{"formula": "Cu₆NbO₈", "sg": "I422", "xc": "r2SCAN meta-GGA", "strain at ultimate tensile strength (UTS) [%]": 28, "ideal tensile strength in the [001] direction [GPa]": 32.6}